First-principles data

With PBEsol+DMFT, we obtain for a film, in (100) orientation, of Ti-In compound Ti2In5 (about 10 Å thick, with Ga for the outermost In) a Sommerfeld coefficient of 22.918 mJ/(mol K²).
With PBEsol+DMFT, we obtain for SrNiHgGa2 [P4/mmm] a Sommerfeld coefficient of 6.515 mJ/(mol K²).
Calculations on the Ni-Ag-Cu compound Ni3Ag2Cu2 [No. 12] with PBEsol+DMFT yield a Sommerfeld coefficient of 23.121 mJ/(mol K²).
Calculations on the Pt-Pd compound Pt3Pd [No. 65] (on the lattice of Pt3Cu) with PBEsol+DMFT yield a Sommerfeld coefficient of 16.176 mJ/(mol K²).
With PBEsol+DMFT, we obtain for the titanium magnesium nitride Ti3MgN2 [No. 194] (remark: doubtful: differences from other cells or methods may come from unequal k-meshes, smearings or other settings) a Sommerfeld coefficient of 8.094 mJ/(mol K²).
With PBEsol+DMFT, we obtain for the V-Sn compound V2Sn [No. 139] (+1% biaxial strain in the (100) plane) a Sommerfeld coefficient of 6.357 mJ/(mol K²).
Calculations on the titanium zirconium bismuth antimonide Ti4Zr4BiSb3 [No. 38] with PBEsol+DMFT yield a Sommerfeld coefficient of 38.96 mJ/(mol K²).
Calculations on the strontium rhodium arsenide SrRh2As2 [No. 139] (+1.2% uniaxial strain along [001]) with PBEsol+DMFT yield a Sommerfeld coefficient of 8.045 mJ/(mol K²).
Calculations on the mercury cobalt sulfide HgCoS2 [No. 166] with PBEsol+DMFT yield a Sommerfeld coefficient of 7.000 mJ/(mol K²).
Calculations on Ti2SbTe2 [No. 166] with PBEsol+DMFT yield a Sommerfeld coefficient of 9.570 mJ/(mol K²).
Calculations on Hf3TiCN3 [No. 71] with PBEsol+DMFT yield a Sommerfeld coefficient of 6.104 mJ/(mol K²).
Calculations on the (100) surface plane of Ti-Pt-In compound Ti2Pt2In [No. 127] (7.4 Å film) with PBEsol+DMFT yield a Sommerfeld coefficient of 9.950 mJ/(mol K²).